Rb2CuAuO4 in Amm2
functional: DFT-r2SCAN
volume of the conventional unit cell: 331.5 Å³
number of formula units Z: 2

Pb4CdS3Se2 in I4mm
functional: DFT-PBEsol
volume of the conventional unit cell (20 atoms): 513.3 Å³